## amorphous 88.9HfO<sub>2</sub>–11.1La<sub>2</sub>O<sub>3</sub> (mol%)
r2SCAN+rVV10 results
remark: a learned potential made the glass
material density: 8.65 g/cc

## Ti<sub>2</sub>Cu<sub>3</sub>TlTe<sub>5</sub> [Cmcm], (010) surface plane
r2SCAN meta-GGA results
surface energy per unit area: 0.06 J/m^2

## Mn<sub>2</sub>CaSrO<sub>6</sub> [Cmmm]
r2SCAN+U shifted to the HSE06 gap results
static refractive index n(0): 2.60
clamped-ion dielectric permittivity ε(∞): 6.77
refractive index n (λ = 589 nm): 2.99
birefringence in the long-wavelength limit: 0.062
589 nm birefringence: 0.164
threshold energy for direct absorption of 1 per micrometer: 2.44 eV

## Mo<sub>2</sub>InCsO<sub>8</sub> [P-3m1], [11-20] axis strained uniaxially by -2.4%
DFT (PBEsol) results
cell volume per atom: 19.9 Å³ per atom

## CaK<sub>2</sub>As<sub>2</sub>O<sub>7</sub> [P2<sub>1</sub>/c]
r2SCAN meta-GGA results
theoretical E<sub>gap</sub>: 4.57 eV

## NpPdSr<sub>2</sub>O<sub>6</sub> [C2/m]
r2SCAN shifted to the HSE06 gap results
refractive index at 589 nm for light polarized almost perpendicular to the bc plane: 2.16
refractive index along the b axis at 589 nm: 2.36
principal index of refraction at λ = 589 nm with vibration direction 6° from c: 2.38

## Ta2NiGa3 [P63/mmc]
r2SCAN meta-GGA results
cell volume per atom: 14.4 Å³ per atom

## cubic perovskite LaCrO3
r2SCAN meta-GGA results
average on-site plus induced spin moment μ<sub>s</sub> per Cr: 2.91 μ_B